compound	symmetry	functional	cell volume (2 atoms) [Å³]
B2 AuZn	Pm-3m	DFT-r2SCAN	31.21